Within r2SCAN+rVV10, the Ag(100)/cubic CuI(110) interface is found to have a minimum atom–atom distance between film and substrate of 2.63 Å and an interface dipole Δ of -0.191 eV. In2NbCl4F2 [#12] was studied in r2SCAN+rVV10 shifted to the HSE06 gap, where its calculated E_onset − E_g equals 0.11 eV, its direct absorption edge (α = 10 μm⁻¹) equals 4.17 eV, its direct optical absorption coefficient α at λ = 589 nm equals 0.00 per μm and its limiting efficiency of a 0.5-micrometre-thick solar cell based on the direct absorption spectrum equals 8.2 %. Within r2SCAN+U, MgMnV(PO4)2F2 [#2] is found to have a stiffness coefficient c44 of 76.1 GPa, a stiffness coefficient c55 of 69.0 GPa, a stiffness coefficient c66 of 38.8 GPa, a stiffness coefficient c14 of 3.0 GPa, a stiffness coefficient c15 of 33.7 GPa and a stiffness coefficient c16 of 3.3 GPa. Within DFT-LDA, Mn4GaC2As [P-6m2] (at 4.5 GPa) is found to have an electronic density of states near the Fermi level (within about 0.2 eV) of 0.825 states/eV per atom, a spin polarization ratio near the Fermi energy of -4.96 % and a largest single-site spin moment (m_max) of 1.325 μ_B. Li2CoGeS4 [Pc] was studied in r²SCAN, where its u_rms(Ge) along a at 298 K equals 0.095 Å, its r.m.s. amplitude of vibration of germanium parallel to the b axis at 298 K equals 0.094 Å, its rms displacement of Ge along c at 298 K equals 0.096 Å, its u_rms(S) along a at 298 K equals 0.108 Å, its r.m.s. amplitude of vibration of sulfur parallel to the b axis at 298 K equals 0.112 Å and its rms displacement of S along c at 298 K equals 0.107 Å. Within GGA-PBEsol, a neutral S vacancy defect in Zr6MnS2 [#157] (simulation box of 27 atoms) is found to have an electronic density of states near the Fermi level (within about 0.4 eV) of 0.919 states/eV per atom and a largest single-site spin moment (m_max) of 0.000 μ_B. Within r2SCAN+rVV10, the PtCoO2(0001)/BaCu2O2(100) interface (remark: this method failed a lab check: work of separation) is found to have a separation work of 2.49 J m⁻². Y6OsO12 [#148] was studied in DFT-LDA, where its electronic density of states near the Fermi level (within about 0.4 eV) equals 0.235 states/eV per atom, its spin polarization ratio near the Fermi energy equals 78.21 % and its largest single-site spin moment (m_max) equals 0.852 μ_B. K4CoP2S8 [P-1] was studied in r2SCAN+rVV10, where its S 3p-band center vs. VBM (occupied states) equals -2.97 eV. the Yb3Si5(10-10)/As2Te3(100) interface was studied in r2SCAN+rVV10 (remark: this method failed a lab check: work of separation), where its separation work equals 1.10 J m⁻². Cu3(PO4)2 [R3] was studied in r2SCAN+U, where its hull distance equals 90 meV per atom and its volumetric mass density equals 4.09 g cm⁻³. A Si atom occupying a N lattice site in BeCN2 [#119] was studied in HSE, where its charge-state transition level (3+/2+) referenced to the VBM equals 0.55 eV, its charge-state transition level (3+/2+) under the CBM equals 4.45 eV, its charge-state transition level (2+/+) referenced to the VBM equals 0.87 eV and its charge-state transition level (2+/+) under the CBM equals 4.13 eV. Nb3SbS6 [P6322] was studied in r2SCAN+rVV10, where its mean atomic volume equals 20.1 Å³/atom. Ba3Rh7B2 [R-3m] was studied in r²SCAN, where its zz component of the B electric-field-gradient tensor in its principal axis system equals -0.60 ×10²¹ V/m², its B-site field-gradient asymmetry parameter equals 0.00, its absolute value of eQV_zz/h at the boron nucleus equals 0.591 MHz and its highest NQR transition frequency for B equals 0.296 MHz. Within r2SCAN+rVV10, Rb2Y2USe6 [#12] is found to have a Rb 4p orbital occupancy per atom of 6.0, a Rb 4p-band center vs. VBM (occupied states) of -11.18 eV, an Y 4d orbital occupancy per atom of 1.7, a U 6d orbital occupancy per atom of 2.4, a U 5f orbital occupancy per atom of 2.9 and a U 5f-band center vs. VBM (occupied states) of -0.66 eV. Within r²SCAN, Ba2LuAuO6 [Fm-3m] is found to have a density of states effective mass for electrons of 1.8 m_e, an electron effective density of states (Nc) at room temperature of 6.2e+19 cm^-3, an energy difference between the first and second conduction bands of 0.07 eV, an effective mass of a hole (m*_h) of 4.8 m_e, a DOS effective mass m*_DOS (holes) of 20 m_e and an effective valence band density of states (300 K) of 2.3e+21 cm^-3. the PtS2 homobilayer was studied in r2SCAN+rVV10 (remark: this method failed a lab check: work of separation), where its interfacial work of separation equals 0.328 J m⁻². CaRuF5 [#15] was studied in r²SCAN, where its Ru 4d orbital occupancy per atom equals 6.0, its Ru 4d-band center vs. VBM (occupied states) equals -2.52 eV, its F 2p orbital occupancy per atom equals 5.7 and its F 2p-band center vs. VBM (occupied states) equals -5.61 eV. Within r2SCAN+rVV10, a (111) slab of BaTl8 [#139] is found to have a workfunction of 3.42 eV. Within r²SCAN, CaAg6Ga6 [#71] is found to have a PDOS(E_F) of calcium 3d orbitals per eV per atom of Ca of 0.40, a PDOS(E_F) of silver 4d orbitals per eV per atom of Ag of 0.053, a PDOS(E_F) of gallium 4s orbitals per eV per atom of Ga of 0.094 and a PDOS(E_F) of gallium 4p orbitals per eV per atom of Ga of 0.28. Within r²SCAN, half-Heusler ScPdBi is found to have a bulk modulus K of 97 GPa. Within r2SCAN+rVV10, glassy Ga0.65Al0.29Sn0.06Ox (remark: a learned potential made the glass) is found to have a κ_min (Cahill-Pohl, 300 K) of 1.1 W m⁻¹ K⁻¹, a Cahill-Pohl lower limit to the thermal conductivity at high T of 1.3 W m⁻¹ K⁻¹, a longitudinal sound velocity of 5.94 km/s and a shear wave velocity of 3.07 km/s. Sr2Zn2In2GaSn3 [#5] was studied in r2SCAN+rVV10, where its mean atomic volume equals 25.5 Å³/atom. Within r²SCAN, a neutral S vacancy defect (site 3 of 3) in BeY3CrS7 [#173] (simulation box of 24 atoms) (remark: not the ground state) is found to have a calculated largest E_g near the Fermi energy of 0.632 eV and a calculated occupied-unoccupied gap of 0.155 eV. Within r²SCAN, Ni4GaP [#26] is found to have a mean Bader effective charge Q_B of Ni of 0.03 e, a mean Bader effective charge Q_B of Ga of 0.23 e and a mean Bader effective charge Q_B of P of -0.34 e. Within r2SCAN+U, CaMnAl2O6 [#63] is found to have an enthalpy of formation of -2.97 eV/atom. Within r²SCAN, AuScO2 [#166] is found to have an Au 5d orbital occupancy per atom of 9.5, an Au 5d-band center vs. VBM (occupied states) of -2.87 eV, a Sc 3d orbital occupancy per atom of 1.2, a Sc 3d-band center vs. VBM (occupied states) of -4.44 eV, an O 2p orbital occupancy per atom of 5.0 and an O 2p-band center vs. VBM (occupied states) of -4.26 eV. The complex formed by an In atom occupying a Hf lattice site and a Sr atom occupying a Hf lattice site in baddeleyite-type HfO2 was studied in HSE (remark: the host may rearrange around In_Hf–Sr_Hf(-1); the host may rearrange around Sr_Hf(0)), where its E_bind for In_Hf′ + Sr_Hf^× ⇌ (In_Hf–Sr_Hf)′ (positive = bound) equals 0.65 eV. Within r²SCAN, a (01-12) slab of Hf2PtAl3 [#166] (outermost layer a half-occupied layer of Hf, subsurface PtAl and, on the other side, outermost layer a half-occupied layer of Hf, subsurface 2 Al) is found to have an averaged surface energy E_surf of 2.11 J m⁻² and an average tensile surface stress (τ_11 + τ_22)/2 of 2.1 N/m. Tb4Bi3 [#220] was studied in r2SCAN+rVV10, quasi-harmonic to first order, where its constant-volume thermal pressure coefficient at room temperature from the r2SCAN functional equals 2.37 MPa/K, its r2SCAN mean Grüneisen constant at room temperature including London dispersion equals 1.67 and its mean linear thermal expansivity at room temperature calculated with r2SCAN including London dispersion equals 12.4 ppm/K. Ti2AlC [#160] was studied in SevenNet-0 (machine-learned potential), where its min. optical phonon freq. at Γ (imag. as negative) equals 149.1 cm-1. La2AlWN5 [#19] was studied in r²SCAN, where its enthalpy of formation equals -1.33 eV/atom.